| Crystal | Space group | Method | Mean first-shell distance at the Ca site [Å] |
|---|---|---|---|
| ordered CaInAs$_{0.25}$P$_{0.75}$ | Pm | DFT (r2SCAN) | 3.260 |